## beta-Sr2SiO4 (P21/c)
r2SCAN results
E_g (r2SCAN, 300 K): 4.47 eV